First-principles data

Formula; Space group; Theory; Computed band gap [eV]
Sr3Co2W2O12; P-4m2; DFT-HSE06; 3.41